## IrNiCa2N2 (I4/mmm, tetragonal)
r2SCAN+rVV10 results
unit cell volume: 185.5 Å³
number of atoms in the cell: 12